Simulation summary

Task: estimate the r2SCAN result for orthorhombic W₅Al (#65).
Answer: E_hull 96 meV/atom, cohesive energy 7.20 eV/atom, electronic density of states at the Fermi level N(EF) 0.42 per eV per atom, bare Sommerfeld coefficient 5.94 mJ/(mol K²), volumetric mass density 16.68 g/cm³ and heat of formation with spin-orbit effects included 0.045 eV/atom